Calculated properties

Q: What does r²SCAN+SOC give for LiBaAgGeS$_{4}$ (I-4)?
A: The spin-splitting energy ΔE (VB) is 0.00 meV and the conduction-electron spin splitting is 0.00 meV.

Q: What does r²SCAN+SOC give for MgSn$_{2}$O$_{2}$(PO$_{4}$)$_{2}$ (Fdd2)?
A: The spin-splitting energy ΔE (VB) is 0.00 meV and the conduction-electron spin splitting is 0.00 meV.

Task: estimate the r²SCAN+SOC result for C27H29NO6S (P1).
Answer: spin-splitting energy ΔE (VB) 0.00 meV and conduction-electron spin splitting 0.00 meV

Q: What does r²SCAN+SOC give for CeS$_{2}$Cl$_{2}$ (C2/m)?
A: The spin-splitting energy ΔE (VB) is 0.00 meV, the spin-splitting parameter α of the valence band is 0.00 eV Å, the conduction-electron spin splitting is 0.00 meV and the coefficient α of the linear-in-k spin splitting in the conduction band is 0.00 eV Å.

Q: What does r²SCAN+SOC give for Rb$_{2}$In$_{3}$ (I4/mmm)?
A: The spin-splitting energy ΔE (VB) is 0.00 meV, the spin-splitting parameter α of the valence band is 0.00 eV Å, the conduction-electron spin splitting is 0.00 meV and the coefficient α of the linear-in-k spin splitting in the conduction band is 0.00 eV Å.

Q: What does r²SCAN+SOC give for BaCa2Y6O12 (P-6)?
A: The spin-splitting energy ΔE (VB) is 0.00 meV and the conduction-electron spin splitting is 0.00 meV.

Task: estimate the r²SCAN+SOC result for ordered In$_{0.5}$Ga$_{0.5}$Se$_{0.5}$S$_{0.5}$ (P-3m1).
Answer: spin-splitting energy ΔE (VB) 0.00 meV, spin-splitting parameter α of the valence band 0.00 eV Å, conduction-electron spin splitting 0.00 meV and coefficient α of the linear-in-k spin splitting in the conduction band 0.00 eV Å

Q: What does r²SCAN+SOC give for RbSrAs (P4/nmm)?
A: The spin-splitting energy ΔE (VB) is 0.00 meV, the spin-splitting parameter α of the valence band is 0.00 eV Å, the conduction-electron spin splitting is 0.00 meV and the coefficient α of the linear-in-k spin splitting in the conduction band is 0.00 eV Å.